Calculated properties

compound & symmetry & method & remark & magnetic moment [μB/formula unit] \\
\hline
Ti$_{4}$CoNiCu$_{2}$ & P4mm, #99 & GGA-PBE & another spin order may be lower & 1.15 \\
Zr2Zn & I4/mmm & vdW-DF-cx & - & 0.00 \\
VInPF$_{6}$ & P3, #143 & GGA-PBEsol & another spin order may be lower & 3.00 \\
Zr$_{4}$AlC$_{2}$ & Cmcm, #63 & GGA-PBEsol & - & 0.00 \\
Sn5TaO8 & P-4b2 & r²SCAN & - & 0.00 \\
Rb$_{3}$Mo$_{2}$Cl$_{9}$ & R3m, #160 & r²SCAN & - & 6.00 \\
nitrosyl fluoroborate & Pnma, #62 & HSE06+D3 & - & 0.00 \\
KLuGeS$_{4}$ & P2$_{1}$, #4 & r²SCAN & - & 0.00 \\
NiMn$_{5}$Br$_{12}$ & C2/m, #12 & r2SCAN+U+rVV10 & - & 13.00 \\
Co$_{2}$AuAl$_{3}$ & P4/mmm, #123 & r²SCAN & - & 1.54 \\
Re$_{4}$Cu$_{3}$C & P$\bar{6}$m2, #187 & r²SCAN & - & 0.00 \\
Ni$_{3}$CuC & Pm$\bar{3}$m, #221 & r²SCAN & - & 0.87 \\
Sc$_{5}$Pt$_{2}$In$_{4}$ & Pbam, #55 & r²SCAN & the magnetic order is undecided & 0.34 \\
Y$_{2}$Co$_{2}$Al & Immm, #71 & r²SCAN & the magnetic order is undecided & 2.29 \\
DyCrO4 & I41/amd & r2SCAN+U & 4f moments left out & 1.00 \\
Li$_{2}$MnRh$_{3}$O$_{8}$ & R$\bar{3}$m, #166 & r2SCAN+U & - & 2.01 \\
LaNb$_{3}$O$_{6}$ & P6$_{3}$22, #182 & HSE & - & 0.00 \\
U$_{2}$NBiS$_{2}$ & P$\bar{4}$m2, #115 & SOGGA & another spin order may be lower & 4.77 \\
FeInO$_{4}$ & I4$_{1}$md, #109 & r²SCAN & - & 0.00 \\
TiBr2 & P-3m1 & BEEF-vdW & in its own antiferromagnetic order & 0.00 \\
Y$_{2}$ScN$_{3}$ & P$\bar{3}$m1, #164 & r2SCAN+rVV10 & - & 0.00 \\
MnNiPtAl & F-43m & WC & - & 4.17 \\
rubidium tetratitanate & C2/m, #12 & r2SCANh & - & 0.00 \\
ScFeSb & P6$_{3}$mc, #186 & GGA-PBEsol & another spin order may be lower & 1.40 \\
Sc$_{4}$Zn & I4/mmm, #139 & GGA-PBEsol & - & 0.00 \\
Y$_{3}$Ir$_{2}$Ge$_{3}$ & Cmcm, #63 & r²SCAN & - & 0.00 \\
Ga$_{3}$V(NO$_{2}$)$_{4}$(NO$_{3}$)$_{16}$ & C2, #5 & r2SCAN+rVV10 & the magnetic order is undecided & 2.00 \\
V8Cr & I4/mmm & r²SCAN & - & 0.00 \\
YbLuBeSi$_{2}$ & Cmmm, #65 & r²SCAN & - & 0.00 \\
NaTl$_{2}$ & P6/mmm, #191 & r²SCAN & - & 0.00 \\
L12 Fe$_{3}$Ni & - & GGA-PBE & - & 6.82 \\
Mg$_{2}$MnPd$_{3}$ & C2/m, #12 & r²SCAN & - & 0.00 \\